| compound | symmetry | functional | result |
|---|---|---|---|
| Sc4Nb4Sn3Ge | I4mm | PBEsol | volume of the unit cell 488.7 Å³; number of formula units Z 2 |
| SnGeO4 | Cmmm | PBEsol+D3(BJ) | cell volume V 131.3 Å³; number of formula units Z 2 |